DFT (r2SCAN) gives Fe3Co2 (R-3m) a net moment of 12.00 μB/formula unit.